DFT results

monoclinic Mg2 Ni2 Sn1 in No. 15
functional: r2SCAN
unit cell volume: 332.2 Å³
number of atoms in the cell: 20
volume per atom: 16.61 Å³

Zn2InNO2 in Cmc21
functional: PET-OMat-S (machine-learned potential)
unit cell volume: 327.2 Å³
number of formula units Z: 4
volume per atom: 13.63 Å³

tetragonal As1 La1 Ni1 in No. 109
functional: MS-PBEl
unit cell volume (Z = 4): 244.1 Å³

hexagonal Au1 Ga1 Zr1 in No. 186
functional: PBEsol
unit cell volume (6 atoms): 108.7 Å³
volume per atom: 18.11 Å³